| Compound | Space group | Case | Theory | Remark | Result |
|---|---|---|---|---|---|
| Ga₂PN | P4/mmm | +2.4% biaxial strain in the (001) plane, other dimensions held | DFT-r2SCAN | - | ⟨dNN⟩ 2.364 Å; minimum first-shell distance around P 2.364 Å; maximum first-shell bond length around phosphorus 2.430 Å |
| 2D heterostructure SnS₂/HfNCl | - | - | r2SCAN+rVV10 with HSE06 band edges | - | conduction-band offset (SnS₂ minus HfNCl) -0.830 eV |
| ordered AgBTe₁.₅Se₀.₅ | C2 | - | DFT-HSE06 | - | mean atomic volume 22.8 Å³/atom |
| Ge₃Si₄ | R3m | - | DFT-r2SCAN | without LO-TO splitting | highest-frequency Γ mode without LO–TO splitting 503 1/cm |
| tungstenite (WS₂) | P6₃/mmc | - | HSE06 + spin-orbit coupling | - | intrinsic carrier conc. (T = 900 K) 7.3e+15 cm^-3 |
| CsCdBr3 | P63/mmc | Pr on Cd's site, in the growth that favours it most | r2SCAN+rVV10 with HSE06 band edges | - | E_form (EF at midgap) 0.17 eV |
| Rh₅ZrP | P4/mmm | - | DFT-r2SCAN | - | mean atomic volume 14.7 Å³/atom |
| cubic KH (110) with a tetragonal CoF₂ (100) overlayer | - | - | r2SCAN+rVV10 | - | separation work 0.68 J/m2; shortest distance across the interface 1.64 Å; dipole-induced potential shift at the interface 2.66 eV |
| SbSeI | Pnma | at 300 K | r2SCAN+rVV10 | - | lattice thermal conductivity κL in the a direction 0.49 W/(m·K); lattice thermal conductivity along [010] 2.8 W/(m·K); κL along c 0.61 W/(m·K) |
| CsLi(NH2)2 | P6222 | - | DFT-r2SCAN | - | highest longitudinal piezoelectric constant e 0.00 C/m2; longitudinal piezoelectric d constant maximised over direction 0.0 pC/N; magnitude of the hydrostatic piezoelectric coefficient dh 0.0 pC/N; maximum g33 over all directions 0.0 mV m/N; largest electromechanical coupling k_t² 0.0 %; maximum e31,f 0.34 C/m2 |
| Cu₃S₂F₂ | P2₁/c | - | DFT-r2SCAN | - | logarithmic derivative of the magnetic moment with respect to volume 0.56; bulk modulus 41.0 GPa |
| ordered Hf₀.₅Zr₀.₅O₂ | Pc | lanthanum–magnesium complex (La_Zr–Mg_Hf), an ordered alloy | DFT-HSE06 | the host may rearrange around La_Zr–Mg_Hf(0); the host may rearrange around La_Zr–Mg_Hf(-1) | (−/0) level relative to the valence band maximum 1.07 eV; (−/0) level's depth below the conduction band minimum 4.51 eV |
| Pd₃CaF₉ | Cc | - | DFT-r2SCAN | - | average Bader charge of Ca 1.70 e; average Bader charge of Pd 1.38 e; average Bader charge of F -0.65 e |
| monoclinic InSe | C2/m | - | HSE06 + spin-orbit coupling | - | intrinsic electrical conductivity in the most conductive direction divided by the relaxation time at 900 K 0.00076 ×10¹⁸ per Ω m s; σ2/τ (undoped, 900 K) 0.00046 ×10¹⁸ per Ω m s; σ3/τ (undoped, 900 K) 0.00036 ×10¹⁸ per Ω m s |
| Ti0.5Sn0.5S2 | Fd-3m | random alloy | DFT-r2SCAN | - | average titanium–sulfur nearest-neighbour (NN) separation 2.46 Å; average tin–sulfur nearest-neighbour (NN) separation 2.56 Å |
| SrBO₃H | P2₁/c | - | DFT-r2SCAN | - | energy separation ΔE to the next valence band 0.00 eV |